CsAg2Hg2F7 (space group I4/mmm) by r2SCAN => volume of the conventional unit cell (24 atoms) 428.4 Å³
Zr3Hf3N8 (space group Imm2) by PBE => cell volume V 379.9 Å³, number of atoms in the cell 28, volume per atom 13.57 Å³